First-principles data

Calculations on Cs₃SbS₃ (P2₁3) (evaluated at temperature T = 300 K) with r2SCAN+rVV10 yield an ω at 50% κ_ph accumulation (100 nm grains) of 17 cm⁻¹ and an ω at 90% κ_ph accumulation (100 nm grains) of 47 cm⁻¹.
Calculations on p-type carriers in K₄Na₂TeO₆ (P2₁/c) with r2SCAN with spin–orbit coupling (remark: The holes are so heavy that they may hop rather than move in bands, which the calculation assumes) yield a max. power factor/τ (T = 300 K) of 5.5 ×10¹⁰ W/(m K² s).
Calculations on WReS₃Te (P3m1) (shear strain of +2.25% between the [0001] and [11̄00] directions) with HISS yield a calculated bandgap of 0.00 eV.
Calculations on ScAu₂Zn₄ (P4₂/mnm) with DFT (r2SCAN) yield an unscreened intraband plasma energy of 4.63 eV, a minimum unscreened plasma energy over polarizations of 4.30 eV, a lowest plasmon frequency of 12.12 eV, a localised surface plasmon Q factor (−ε_1/ε_2) for 633 nm light of 0.29, a solar-weighted absorptance of an optically thick sample of 34 % and a VLT (10 nm film) of 22 %.
Calculations on BaPtV₂O₈ (P3̄) with DFT (r2SCAN) yield a mean Bader effective charge Q_B of Ba of 1.69 e, a mean Bader effective charge Q_B of Pt of 1.82 e, a mean Bader effective charge Q_B of V of 2.24 e and a mean Bader effective charge Q_B of O of -1.00 e.
Calculations on glassy Si-Y-La-O (cation ratio Si:Y:La = 53:30:17) with r2SCAN+rVV10 (remark: a learned potential made the glass) yield a density of 4.06 g/cm^3.
Calculations on niningerite (MgS) with DFT (r2SCAN) yield an energy separation between the two highest valence bands of 0.00 eV.
With r2SCAN+rVV10, we obtain for Cs3FeSe3 (Cmce) an energy above hull (E_hull) of 0.0 meV per atom, an atomization energy per atom of 3.36 eV per atom and a density of 4.46 g/cm^3.